Simulation summary

Sc2GaGeO2 in P4/mmm; PBEsol; unit-cell volume: 186.5 Å³; number of formula units Z: 2; volume per atom: 15.54 Å³
monoclinic In5GaSb2As4 in Pm, #6; MACE-MPA-0 (machine-learned potential); cell volume V: 368.7 Å³; number of formula units Z: 1
tetragonal LaCuP2 in I4/mmm, #139; r²SCAN; volume of the conventional unit cell: 303.0 Å³; number of formula units Z: 4; volume per atom: 18.94 Å³
monoclinic CsTaOBr2Cl2 in C2, #5; PBEsol; volume of the unit cell: 387.2 Å³; number of atoms in the cell: 14; volume per atom: 27.66 Å³
AlGaTe3 in Pmm2; PET-OMAD-S (machine-learned potential); cell volume: 307.2 Å³; number of atoms in the cell: 10; volume per atom: 30.72 Å³
Rb2WCl6 in Fm-3m; rSCAN; conventional cell volume (Z = 4): 978.5 Å³
trigonal K3LuCl6 in P-31c, #163; PBE; volume of the unit cell: 704.6 Å³; number of atoms in the cell: 20
tetragonal MgGa3 in P4/mmm, #123; PET-OMAD-S (machine-learned potential); unit cell volume: 70.87 Å³; number of formula units Z: 1